| formula | symmetry | theory | remark | result |
|---|---|---|---|---|
| Ba3C12O2 | P-3m1 | r2SCAN | - | total magnetic moment 0.00 μB/formula unit |
| U2Pd2Sn | P4/mbm | r2SCAN | - | magnetic moment 0.00 μB/formula unit |
| terbium iron garnet (Fe5Tb3O12) | - | revPBE+D3 | 4f moments left out | total magnetic moment per formula unit 5.0 Bohr magnetons |
| VCsBr3 | P6_3/mmc | LDA+U | not the ground state | net moment per formula unit 3.0 μB |